DFT results

## indium arsenide, chlorine dopant on an arsenic site (Cl_As), growth conditions giving the lowest defect formation energy
r2SCAN+rVV10 with HSE06 band edges results
defect formation energy at the valence band maximum (q = +2): 0.12 eV
defect formation energy at the valence band maximum (q = +1): 0.53 eV
defect formation energy at the valence band maximum (q = 0): 0.95 eV

## monoclinic Ca5Pt4 intermetallic in C2/m, (001) plane strained biaxially by +0.75%
r2SCAN-L results
remark: doubtful: the k-mesh, or the interpolation on it, may be too coarse
DOS near E_F (about ±0.2 eV): 0.275 states/eV per atom

## orthorhombic magnesium telluromolybdate in P2_12_12
r2SCAN+rVV10 results
pressure coefficient dω/dp of the highest optical phonon: -1.6 cm-1/GPa
Grüneisen constant of the highest-frequency vibration: -0.10
minimum of −∂ln ω_i/∂ln V over modes with ω_i ≥ 50 cm-1: -0.14
bulk modulus (K): 61 GPa

## tetragonal aluminum chromium rhodium oxide AlCrRhO6 in P4_2nm
DFT-r2SCAN results
electric field gradient (EFG) V_zz at aluminum nuclei: -0.63 ×10²¹ V/m²
asymmetry parameter η of the Al EFG tensor: 0.57
Al quadrupolar coupling constant C_Q (absolute value): 2.24 MHz
highest zero-field quadrupole resonance frequency of the Al nuclei: 0.637 MHz
electric field gradient (EFG) V_zz at chromium nuclei: 6.06 ×10²¹ V/m²
asymmetry parameter η of the Cr EFG tensor: 0.86

## MgSc5Mn3Ni3 in Imm2
DFT-HSE06 results
DOS near E_F (about ±0.4 eV): 0.299 states/eV per atom
spin polarization around the Fermi energy: 73.77 %
maximum site-projected spin moment: 4.389 μ_B

## amorphous Co71B21Sc8
DFT-r2SCAN results
remark: a learned potential made the glass
density: 7.537 g/cm^3
ΔE_form: -0.054 eV atom⁻¹

## SrZr6O2F22 in P63mc, F vacancy, site 2a at 0 0 0.31
r2SCAN with HSE06 band edges results
remark: The perfect crystal gains by a distortion that a defect or a carrier set off in another calculation, so it is probably unstable at 0 K, and these numbers are for the undistorted form; Its formation energy is below zero at every Fermi level, so either the crystal takes up this defect in bulk, or a competing phase that would limit it isn't listed
PL band width W(300 K) for hole capture by the 0 state: 0.77 eV

## tetragonal BaAgCuAlSe4 in I-4
r2SCAN+rVV10 results
ΔE_f: -1.0 eV atom⁻¹

## cubic CrAsSe in P2_13, temp. 600 K
DFT-r2SCAN results
median phonon MFP for thermal transport: 57 nm
median heat-carrier speed: 2.8 km/s
median lifetime of heat-carrying phonons: 18 ps

## B1 KI(100)/orthorhombic Sr2Si(100) junction
r2SCAN+rVV10 results
work of separation W_sep: 0.483 J/m2
shortest interatomic distance across the interface: 3.21 Å
interfacial dipole energy: 0.253 eV

## orthorhombic niobium molybdenum silicide Nb2Mo4Si5 in Ibam
DFT-r2SCAN results
unscreened free-electron (Drude) plasma energy: 2.75 eV
minimum Drude plasma frequency over polarization directions: 1.86 eV
lowest plasmon energy: 21.42 eV
solar absorptance of an opaque sample: 43 %
fraction of daylight transmitted by a 10-nm-thick film: 22 %
hyperbolic bandwidth: 0.00 eV

## B11 TiAg
HISS results
min. optical phonon freq. at Γ (imag. as negative): 90.54 cm-1

## trigonal titanium zirconium tungsten carbide Ti2Zr3WC3 in P3m1
DFT-PBEsol results
remark: without LO-TO splitting
ω_max(Γ): 637 cm-1

## hexagonal magnesium palladium telluride MgPd6Te2 in P-62m
DFT-r2SCAN results
average interband ε₂ between 800 and 2500 nm: 38

## glassy ZrO2, bismuth dopant on a zirconium site (Bi_Zr), site-averaged
DFT-HSE06 results
remark: this method missed its lab check; a learned potential made the glass
vertical trap level above the valence band edge for q = -1 → 0: 0.62 eV
E_C − E_t, vertical transition -1 → 0: 4.59 eV
vertical trap level above the valence band edge for q = -2 → -1: 3.42 eV
E_C − E_t, vertical transition -2 → -1: 1.79 eV

## rhombohedral Cd3MgSTe3 in R3m
PET-OMAD-S (machine-learned potential) results
C44: 10.76 GPa
Poisson's ratio ν_H in the Hill approximation: 0.358
aggregate compressional wave velocity V_P: 3.390 km/s
speed of sound (shear waves, polycrystal): 1.595 km/s
θ_D from the mean sound velocity: 169.3 K